Formula & Symmetry & Case & Functional & Remark & Result \\
\hline
Cs$_2$ThIBr$_5$ & I4mm & - & r2SCAN + SOC & - & E$_g$ (r2SCAN+SOC) 3.73 eV \\
AgCuAl2O4 & P-6m2 & Mg on Cu's site, in the growth that favours it most & r2SCAN with HSE06 band edges & - & formation energy ΔE$_f$ with the Fermi level at the center of the bandgap 2.68 eV \\
Ba$_2$YGeTe$_5$ & Cmc2$_1$ & - & r2SCAN+rVV10 & - & 5p orbital population per Ba atom (occupied states) 6.0; Ba 5p-band center vs. E$_F$ (occupied states) -13.78 eV; 4d orbital population per Y atom (occupied states) 1.8; 4s orbital population per Ge atom (occupied states) 1.6; Ge 4s-band center vs. E$_F$ (occupied states) -8.80 eV; 4p orbital population per Ge atom (occupied states) 2.4 \\
amorphous In57Zn43 oxide & - & - & r2SCAN with HSE06's shift & a learned potential made the glass & n(633 nm) 2.162 \\
Ca$_2$AuZn$_3$Al$_4$ & P$\bar{4}$m2 & - & DFT-r2SCAN & - & product of resistivity and electron mean free path along the least favourable axis 15.2 ×10⁻¹⁶ Ω m² \\
(0001)-oriented Zr$_5$AgSn$_3$ surface & P6$_3$/mcm & outermost layer Zr (out of Zr$_2$Ag), subsurface Zr$_3$Sn$_3$ & DFT-r2SCAN & - & E$_{vac}$ − E$_F$ 3.35 eV \\
monoclinic AlGa$_3$N$_4$ (010) [wurtzite (11-20)]/orthorhombic RbO (011) interface & - & - & r2SCAN+rVV10 with HSE06 band edges & - & hole barrier from AlGa$_3$N$_4$ into RbO -1.60 eV; electron barrier from RbO into AlGa$_3$N$_4$ -1.36 eV \\
CaCr$_2$Se$_4$ & P2/m & - & DFT-r2SCAN & - & calcium phonon band centre 167 cm-1; chromium phonon band centre 218 cm-1; selenium phonon band centre 149 cm-1 \\